Simulation summary

| compound | space group | theory | result |
|---|---|---|---|
| tetragonal KLi₂SbS₄ | I4̄2m, #121 | PBEsol | unit cell volume (16 atoms) 372.3 Å³; volume per atom 23.27 Å³ |
| orthorhombic ScNpO₄ | Cmmm, #65 | r²SCAN | volume of the conventional unit cell 159.1 Å³; number of formula units Z 2 |
| trigonal Ge₂Ni₂O₅ | P3̄m1, #164 | rev-vdW-DF2 | volume of the conventional unit cell 108.0 Å³; number of atoms in the cell 9; volume per atom 12.00 Å³ |
| tetragonal PtCo₈ | I4/mmm, #139 | PET-OMat-S (machine-learned potential) | conventional cell volume 206.4 Å³; number of formula units Z 2 |
| Sn4Se2TeS | C2/m | PBEsol | cell volume V (16 atoms) 427.2 Å³; volume per atom 26.70 Å³ |
| tetragonal K₂GaF₅ | P4/mmm, #123 | PET-MAD-S 1.6 (machine-learned potential) | cell volume V 134.2 Å³; number of formula units Z 1 |
| Cs2KTl3Br6 | C2/m | r2SCAN+rVV10 | volume of the conventional unit cell (Z = 2) 906.0 Å³ |
| cubic Ta₆PdPt | Pm3̄, #200 | SevenNet-0 (machine-learned potential) | unit cell volume (Z = 1) 140.8 Å³ |